MnMo₂Cl₁₂ (space group R3̄) was studied in r²SCAN+U+rVV10, where its density ρ equals 3.15 g/cm3.

TlNbWO6 (space group Ima2) was studied in DFT (r2SCAN), where its density ρ equals 6.73 g/cm3, its energy relative to the most stable decomposition products equals -21 meV atom⁻¹ and its cohesive energy equals 6.09 eV atom⁻¹.

NbP₃O₁₀ (space group P1̄) was studied in DFT (r2SCAN), where its density ρ equals 2.84 g/cm3, its energy relative to the most stable decomposition products equals 30 meV atom⁻¹ and its cohesive energy equals 5.60 eV atom⁻¹.

Within DFT-LDA, ErNiBi (space group F-43m) is found to have a density ρ of 11.72 g/cm3.